At the DFT-r2SCAN level, tetragonal Sr2MgNi3As4 (#115) shows a bare Drude plasma energy of 3.39 eV, a lowest of the three principal unscreened plasma energies of 2.18 eV, a lowest-energy plasmon of 15.10 eV, a solar-weighted absorptance of an optically thick sample of 50 %, a T_vis of a 10 nm film of 62 % and a spectral width of the indefinite-permittivity range of 0.00 eV.

At the PBEsol+DMFT level, orthorhombic MgCdNi4Ga2 (#65) shows a maximum PM-phase persistent d-shell moment of 0.070 μB, a maximum instantaneous local moment of a d shell of 0.929 μB and a quasi-particle mass in units of the bare band mass of 1.298.